| Compound | Space group | Theory | Average volume per atom [Å³ per atom] |
|---|---|---|---|
| Ca6Fe2Sn7 | C2/m | DFT-r2SCAN | 27.1 |